Calculated properties

When CdGa$_{6}$GeAs$_{8}$ (No. 216) is calculated with DFT-LDA, the total magnetic moment per atom is 0.0 Bohr magnetons per atom. When Y2Ni2Cu (C2/c) is calculated with DFT (r2SCAN), the Y 4d projected DOS at the Fermi level (states/eV per Y atom) is 0.85, the Ni 3d projected DOS at the Fermi level (states/eV per Ni atom) is 0.43 and the Cu 3d projected DOS at the Fermi level (states/eV per Cu atom) is 0.10. We ran r2SCAN+rVV10 on Am(SO$_{4}$)$_{2}$·4H$_{2}$O (No. 70) and found that its average Bader volume per Am atom is 15.0 Å³, its average Bader volume per H atom is 1.6 Å³, its average Bader volume per S atom is 3.5 Å³ and its average Bader volume per O atom is 15.5 Å³. When Cu$_{4}$OF$_{6}$ (No. 137) is calculated with r2SCAN+U, the average Bader charge of Cu is 1.41 e, the average Bader charge of O is -1.16 e and the average Bader charge of F is -0.75 e. When Bi2SiO5 (Cmc21) is calculated with DFT (PBEsol), the frequency of the lowest Γ-point optical mode (negative values denote imaginary frequencies) is 59.81 cm-1, the orientationally averaged electronic relative permittivity ε$_{r}$,∞ is 5.013 and the polarization-averaged long-wavelength refractive index is 2.239. When an oxygen monovacancy (V$_{O}$) in SrBiO$_{3}$ (No. 15) (8f (0.18, 0.03, 0.37)) is calculated with r2SCAN with HSE06 band edges (remark: further charges may be stable), the (0/2-) charge transition level above the VBM is 1.17 eV and the (0/2-) charge transition level below the CBM is 0.22 eV. When a dilute Sc solute in NiZnSb (No. 216) is calculated with DFT (r2SCAN) (remark: it replaces Zn; with a chemical potential of -0.22 eV for the replaced atom), the heat of solution with respect to the pure elemental solute is -1.89 eV. When a manganese substitutional on nickel (Mn$_{Ni}$) in Sc$_{3}$Ni$_{2}$Ga (No. 123) (1 of 8 replaced) is calculated with DFT (PBEsol), the average DOS within approximately ±0.4 eV of the Fermi level is 0.698 states/eV per atom. When Pb$_{4}$CGe$_{3}$ (No. 115) (+1.5% (001) biaxial strain) is calculated with rev-vdW-DF2, the frequency of the lowest Γ-point optical mode (negative values denote imaginary frequencies) is 22.22 cm-1. When Pd$_{5}$Sn$_{7}$ (No. 107) is calculated with DFT-LDA (remark: doubtful: it includes the strain energy of another functional's geometry), the formation energy from the elements is -0.4 eV atom⁻¹. We ran DFT (r2SCAN) on Ni5Ru (Pmmn) and found that its saturation magnetisation μ_0M_s is 0.98 T and its spin polarization at E$_{F}$ is -54 %. We ran DFT (r2SCAN) on Hg$_{3}$BeS$_{4}$ (No. 121) (T/K = 300) and found that its lattice contribution to the thermal conductivity along a within one grain of size 100 nm is 0.56 W m-1 K-1, its lattice thermal conductivity κ$_{L}$ of an individual 100 nm crystallite along the b axis is 0.56 W m-1 K-1 and its intragrain lattice thermal conductivity along c for a grain size of 100 nm is 0.44 W m-1 K-1. When double perovskite barium indium niobate is calculated with DFT (r2SCAN), the highest pure quadrupole resonance frequency of oxygen is 0.636 MHz. We ran DFT (r2SCAN) on PtVS$_{2}$ (No. 194) and found that its volume-normalised absorption cross-section of a small spherical particle in water over 400–700 nm is 13 μm²/μm³ and its volume-normalised absorption cross-section of a small spherical particle in water over 700–1350 nm is 5.9 μm²/μm³. When a (001)-oriented Ca$_{3}$Pm$_{3}$TlCSbN surface (No. 99) is calculated with DFT (r2SCAN), the E$_{surf}$ is 0.8 J/m2. When diuranium pentoxide (No. 15) is calculated with r2SCAN+U, the theoretical direct band gap is 1.78 eV and the theoretical fundamental gap including spin–orbit effects is 1.51 eV.